r²SCAN+rVV10 run on Li3NpCl8 (R-3m) finished: atomization energy per atom = 3.61 eV/atom, density ρ = 3.22 g/cc
r2SCAN run on NbAuZn (I4mm) finished: principal EFG component V_zz at the Nb site = 6.01 ×10²¹ V/m², Nb quadrupolar asymmetry parameter η_Q = 0.00, Nb NQCC (absolute value) = 46.5 MHz, position of the highest-frequency peak in the niobium NQR spectrum = 7.75 MHz, principal EFG component V_zz at the Zn site = -0.94 ×10²¹ V/m², Zn quadrupolar asymmetry parameter η_Q = 0.00